Calculations on CsYZnTe3 (Cmcm) with r²SCAN+rVV10 yield a S_vib(50 K) of 55.8 J/(mol K), a S_vib(100 K) of 128.4 J/(mol K), a S_vib(200 K) of 221.4 J/(mol K), a S_vib(298 K) of 279.0 J/(mol K), a S_vib(600 K) of 382.2 J/(mol K) and a S_vib(1000 K) of 458.4 J/(mol K).
Calculations on NiTiTeO₆ (No. 102) with harmonic phonons (r²SCAN+U, with PBEsol+U's Born charges) yield a first phononic bandgap edge ratio f_upper/f_lower from r2SCAN+U (1 when there is no gap) of 1.02, an E_ZPE (r²SCAN+U) of 74.9 meV per atom, a vibrational entropy at 298 K (r2SCAN+U) of 143.1 J/(mol K) and a C_V at 298 K (harmonic, r²SCAN+U) of 162.9 J/(mol K).
Calculations on WVO4 (I41md) (+1.5% uniaxial strain along [100]) with PBEsol+DMFT yield an electronic specific heat coefficient of 11.118 mJ/(mol K²).
Calculations on SrPd₃Ga₉ (No. 12) with r²SCAN yield an energy above hull (E_hull) of 111 meV per atom, a crystal binding energy relative to isolated atoms of 3.45 eV/atom, a total density of states (TDOS) at E_F of 0.27 per eV per atom, a Sommerfeld parameter γ from the bare DOS at E_F of 8.3 mJ/(mol K²) and a ρ_calc of 7.72 g/cc.